Computed values

orthorhombic Y2Ni3Al5 in Cmc21, No. 36; DFT (r2SCAN); average Bader charge of Y 1.55 e; average Bader charge of Ni -2.63 e; average Bader charge of Al 0.96 e
rhombohedral Pr2Fe17N3 in R-3m, No. 166; DFT (r2SCAN); average Bader charge of Pr 1.62 e; average Bader charge of Fe 0.08 e; average Bader charge of N -1.51 e
Sc6CS3 in P21/c; DFT (r2SCAN); average Bader charge of Sc 1.31 e; average Bader charge of C -2.66 e; average Bader charge of S -1.74 e
orthorhombic K2NaTlAs2 in Ibam, No. 72; r2SCAN+rVV10; average Bader charge of K 0.76 e; average Bader charge of Na 0.79 e; average Bader charge of Tl 0.23 e; average Bader charge of As -1.27 e
rhombohedral YNiPd2Ga4 in R-3m, No. 166; DFT (r2SCAN); average Bader charge of Y 1.70 e; average Bader charge of Ni -0.31 e; average Bader charge of Pd -0.89 e; average Bader charge of Ga 0.10 e
monoclinic La2RhCu2 in C2/m, No. 12; DFT (r2SCAN); average Bader charge of La 1.35 e; average Bader charge of Rh -1.24 e; average Bader charge of Cu -0.73 e
orthorhombic Ni5ZnB2 in Immm, No. 71; DFT (r2SCAN); average Bader charge of Ni 0.02 e; average Bader charge of Zn 0.30 e; average Bader charge of B -0.19 e
monoclinic CuP2S6 in C2/c, No. 15; DFT (r2SCAN); average Bader charge of Cu 0.66 e; average Bader charge of P 1.54 e; average Bader charge of S -0.62 e
SiBr2 in C2/c; r2SCAN+rVV10; average Bader charge of Si 1.33 e; average Bader charge of Br -0.67 e
monoclinic TiVO4 in Cm, No. 8; r2SCAN+U; average Bader charge of Ti 2.40 e; average Bader charge of V 2.23 e; average Bader charge of O -1.16 e
hexagonal LaCo2Al9 in P6/mmm, No. 191; DFT (r2SCAN); average Bader charge of La 1.39 e; average Bader charge of Co -5.29 e; average Bader charge of Al 1.02 e
La3Mg3Pd2In in P-62m; DFT (r2SCAN); average Bader charge of La 1.26 e; average Bader charge of Mg 1.24 e; average Bader charge of Pd -2.30 e; average Bader charge of In -2.91 e